We ran r²SCAN+rVV10 on Al3AsO6 in P-3 and found that its volume of the conventional unit cell (Z = 2) is 207.8 Å³.

When CdI2-type PdTe2 is calculated with r2SCAN meta-GGA, the volume of the conventional unit cell (3 atoms) is 75.18 Å³.

We ran PBE+D3(BJ) on ZnSe in P63/mmc and found that its volume of the conventional unit cell is 74.33 Å³ and its number of formula units Z is 2.

When ZrNb2Ru5B2 in Cmmm is calculated with r2SCAN meta-GGA, the volume of the conventional unit cell (Z = 4) is 541.6 Å³.

We ran PET-OMat-S (machine-learned potential) on Sr2Co3O5 in Immm and found that its volume of the conventional unit cell (Z = 2) is 262.7 Å³.

We ran vdW-DF3-opt2 on GeSbAsTe in R3m and found that its volume of the conventional unit cell (hexagonal axes) is 334.9 Å³ and its number of atoms in the cell is 12.

When PbBI5 in P4/n is calculated with r²SCAN+rVV10, the volume of the conventional unit cell (14 atoms) is 551.9 Å³ and the volume per atom is 39.42 Å³.

When Na4B2O5 in C2/c is calculated with r2SCAN meta-GGA, the volume of the conventional unit cell (Z = 4) is 491.5 Å³ and the volume per atom is 11.17 Å³.

When AlBP2 in R3m is calculated with PET-MAD-S 1.6 (machine-learned potential), the volume of the conventional unit cell (hexagonal axes, 24 atoms) is 381.9 Å³.

We ran HSE06 hybrid DFT on NaAgGeF6 in P-31c and found that its volume of the conventional unit cell (Z = 2) is 266.4 Å³.

We ran HSE06 hybrid DFT on Mg2ZrRu4Ge in P4/mmm and found that its volume of the conventional unit cell (8 atoms) is 118.3 Å³.

When TaNb3Se16I2 in I222 is calculated with MACE-MPA-0 (machine-learned potential), the volume of the conventional unit cell is 1263 Å³ and the number of formula units Z is 2.

We ran r2SCAN meta-GGA on TiV5Sn2O2 in Amm2 and found that its volume of the conventional unit cell (20 atoms) is 278.5 Å³.

We ran r2SCAN meta-GGA on ordered Hf0.5Zr0.5Pt8 in C2/m and found that its volume of the conventional unit cell (36 atoms) is 565.5 Å³ and its volume per atom is 15.71 Å³.

We ran DFT (PBE) on Zn3Ge in I4/mmm and found that its volume of the conventional unit cell is 129.8 Å³ and its number of formula units Z is 2.

We ran BEEF-vdW on Ti3Fe3N in Fd-3m and found that its volume of the conventional unit cell is 1381 Å³ and its number of formula units Z is 16.

We ran r2SCAN meta-GGA on LuScNiGa in I4/mmm and found that its volume of the conventional unit cell is 293.1 Å³, its number of formula units Z is 4 and its volume per atom is 18.32 Å³.

We ran DFT (PBEsol) on KNaMnF4 in Amm2 and found that its volume of the conventional unit cell (14 atoms) is 215.4 Å³ and its volume per atom is 15.39 Å³.

When CuAg7 in P4/mmm is calculated with r2SCAN meta-GGA, the volume of the conventional unit cell (8 atoms) is 132.5 Å³.

We ran SevenNet-l3i5 (machine-learned potential) on ZrTi2Fe3 in P4/mmm and found that its volume of the conventional unit cell (6 atoms) is 83.50 Å³.

We ran r2SCAN meta-GGA on Mo3Al2Si4 in C222 and found that its volume of the conventional unit cell is 250.2 Å³, its number of atoms in the cell is 18 and its volume per atom is 13.90 Å³.

We ran PET-OMat-S (machine-learned potential) on Ag2InBi3 in Amm2 (remark: doubtful: it relaxed to a cell whose proportions differ from the given one's by over 8%) and found that its volume of the conventional unit cell (12 atoms) is 328.6 Å³.

When SrAg2AuGa4 in I4/mmm is calculated with r2SCAN meta-GGA, the volume of the conventional unit cell is 667.3 Å³ and the number of formula units Z is 4.

We ran DFT (PBE) on LaPbAlSnO6 in F-43m and found that its volume of the conventional unit cell (40 atoms) is 499.6 Å³.